First-principles data

[DFT (r2SCAN)] rock-salt hafnium carbide [No. 225]: density of states within about 0.4 eV of the Fermi level = 0.128 states/eV per atom, Drude plasma energy (mean over directions) = 3.675 eV, resistivity times mean free path, ρλ (mean over directions) = 27.96 10⁻¹⁶ Ω m²
[r²SCAN+rVV10] monoclinic RbCuMnF6 [No. 15]: density = 3.97 g/cm³, energy above competing phases = 16 meV/atom, cohesive energy = 4.15 eV/atom